First-principles data

Calculations on Na₂Cd₁₂S₁₅ (P1) with r2SCAN+rVV10 yield a net moment per formula unit of 0.00 μB.